Simulation summary

BaBiAsO6 (#149) was studied in DFT-r2SCAN, where its volume of the conventional unit cell (Z = 1) equals 139.8 Å³.
MgB2H8 (#102) was studied in PET-OMat-S+D3(BJ) (machine-learned potential), where its unit cell volume (22 atoms) equals 181.4 Å³.
Within r²SCANh, Zn6Ti13O32 (#146) is found to have a unit-cell volume (hexagonal axes) of 1753 Å³ and a number of atoms in the cell of 153.
Within PET-MAD-S 1.6+D3(BJ) (machine-learned potential), Ga9NAs8 (#157) is found to have a unit cell volume of 376.5 Å³, a number of formula units Z of 1 and a volume per atom of 20.91 Å³.
Y3MgN (Pm-3m) was studied in r²SCAN+rVV10, where its unit cell volume equals 115.3 Å³ and its number of atoms in the cell equals 5.
MnBe2Al4 (#63) was studied in DFT-r2SCAN, where its volume of the conventional unit cell equals 374.9 Å³, its number of formula units Z equals 4 and its volume per atom equals 13.39 Å³.
NaHg2 (#227) was studied in SevenNet-0 (machine-learned potential), where its volume of the conventional unit cell equals 658.2 Å³ and its number of formula units Z equals 8.
Within DFT-HSE06, CaSnZnSb2 (Cmc21) is found to have a conventional cell volume of 560.6 Å³, a number of atoms in the cell of 20 and a volume per atom of 28.03 Å³.